Computed values

SrNiSn (C2/m) by DFT (PBEsol) → average volume per atom 24.1 Å³/atom